Calculated properties

tetragonal MgHgZn$_2$Se$_4$ in I$\bar{4}$2m, tetragonal by r2SCAN+rVV10 => lattice thermal conductivity along a at 300 K by the Boltzmann equation in r2SCAN 2.63 W/(m K), lattice thermal conductivity along b at 300 K by the Boltzmann equation in r2SCAN 2.63 W/(m K), lattice thermal conductivity along c at 300 K by the Boltzmann equation in r2SCAN 2.04 W/(m K), free path beyond which half of the heat is carried at 300 K by the Boltzmann equation in r2SCAN 19.6 nm, mean lattice thermal conductivity with one isotope of each element at 300 K by the Boltzmann equation in r2SCAN 2.48 W/(m K), share of the heat-carrying phonons' scattering that is by four-phonon collisions at 300 K by the Boltzmann equation in r2SCAN 25.3 %
chalcopyrite MgSnAs$_2$ in I$\bar{4}$2d, tetragonal by r2SCAN+rVV10 => lattice thermal conductivity along a at 300 K by the Boltzmann equation in r2SCAN 12.88 W/(m K), lattice thermal conductivity along b at 300 K by the Boltzmann equation in r2SCAN 12.88 W/(m K), lattice thermal conductivity along c at 300 K by the Boltzmann equation in r2SCAN 13.43 W/(m K), free path beyond which half of the heat is carried at 300 K by the Boltzmann equation in r2SCAN 280.8 nm, mean lattice thermal conductivity with one isotope of each element at 300 K by the Boltzmann equation in r2SCAN 13.32 W/(m K), share of the heat-carrying phonons' scattering that is by four-phonon collisions at 300 K by the Boltzmann equation in r2SCAN 10.7 %
tetragonal In$_2$CTe in I$\bar{4}$2d, tetragonal by r2SCAN meta-GGA => lattice thermal conductivity along a at 300 K by the Boltzmann equation in r2SCAN 7.54 W/(m K), lattice thermal conductivity along b at 300 K by the Boltzmann equation in r2SCAN 7.54 W/(m K), lattice thermal conductivity along c at 300 K by the Boltzmann equation in r2SCAN 7.24 W/(m K), free path beyond which half of the heat is carried at 300 K by the Boltzmann equation in r2SCAN 120.9 nm, mean lattice thermal conductivity with one isotope of each element at 300 K by the Boltzmann equation in r2SCAN 7.53 W/(m K), share of the heat-carrying phonons' scattering that is by four-phonon collisions at 300 K by the Boltzmann equation in r2SCAN 8.4 %
monoclinic AgZn$_2$GaSe$_2$S$_2$ in Cm, monoclinic by r2SCAN+rVV10 => lattice thermal conductivity along a at 300 K by the Boltzmann equation in r2SCAN 1.70 W/(m K), lattice thermal conductivity along b at 300 K by the Boltzmann equation in r2SCAN 2.52 W/(m K), lattice thermal conductivity along c at 300 K by the Boltzmann equation in r2SCAN 1.71 W/(m K), free path beyond which half of the heat is carried at 300 K by the Boltzmann equation in r2SCAN 11.9 nm, mean lattice thermal conductivity with one isotope of each element at 300 K by the Boltzmann equation in r2SCAN 1.96 W/(m K), share of the heat-carrying phonons' scattering that is by four-phonon collisions at 300 K by the Boltzmann equation in r2SCAN 26.8 %
K2PbIn2O6 in C2/m by r2SCAN meta-GGA => lattice thermal conductivity along a at 300 K by the Boltzmann equation in r2SCAN 6.07 W/(m K), lattice thermal conductivity along b at 300 K by the Boltzmann equation in r2SCAN 5.80 W/(m K), lattice thermal conductivity along c at 300 K by the Boltzmann equation in r2SCAN 2.50 W/(m K), free path beyond which half of the heat is carried at 300 K by the Boltzmann equation in r2SCAN 32.5 nm, mean lattice thermal conductivity with one isotope of each element at 300 K by the Boltzmann equation in r2SCAN 4.68 W/(m K), share of the heat-carrying phonons' scattering that is by four-phonon collisions at 300 K by the Boltzmann equation in r2SCAN 6.6 %
wurtz-stannite AgCd$_2$GaS$_4$ by r2SCAN meta-GGA => lattice thermal conductivity along a at 300 K by the Boltzmann equation in r2SCAN 1.99 W/(m K), lattice thermal conductivity along b at 300 K by the Boltzmann equation in r2SCAN 1.84 W/(m K), lattice thermal conductivity along c at 300 K by the Boltzmann equation in r2SCAN 2.11 W/(m K), free path beyond which half of the heat is carried at 300 K by the Boltzmann equation in r2SCAN 82.9 nm, mean lattice thermal conductivity with one isotope of each element at 300 K by the Boltzmann equation in r2SCAN 1.99 W/(m K), share of the heat-carrying phonons' scattering that is by four-phonon collisions at 300 K by the Boltzmann equation in r2SCAN 24.0 %
HgZnSi2As4 in I-4 by r2SCAN+rVV10 => lattice thermal conductivity along a at 300 K by the Boltzmann equation in r2SCAN 5.10 W/(m K), lattice thermal conductivity along b at 300 K by the Boltzmann equation in r2SCAN 5.10 W/(m K), lattice thermal conductivity along c at 300 K by the Boltzmann equation in r2SCAN 4.02 W/(m K), free path beyond which half of the heat is carried at 300 K by the Boltzmann equation in r2SCAN 112.5 nm, mean lattice thermal conductivity with one isotope of each element at 300 K by the Boltzmann equation in r2SCAN 4.82 W/(m K), share of the heat-carrying phonons' scattering that is by four-phonon collisions at 300 K by the Boltzmann equation in r2SCAN 17.2 %
ThRu4As10P2 in Imm2 by r2SCAN meta-GGA => lattice thermal conductivity along a at 300 K by the Boltzmann equation in r2SCAN 4.72 W/(m K), lattice thermal conductivity along b at 300 K by the Boltzmann equation in r2SCAN 4.40 W/(m K), lattice thermal conductivity along c at 300 K by the Boltzmann equation in r2SCAN 5.30 W/(m K), free path beyond which half of the heat is carried at 300 K by the Boltzmann equation in r2SCAN 24.5 nm, mean lattice thermal conductivity with one isotope of each element at 300 K by the Boltzmann equation in r2SCAN 4.85 W/(m K), share of the heat-carrying phonons' scattering that is by four-phonon collisions at 300 K by the Boltzmann equation in r2SCAN 8.3 %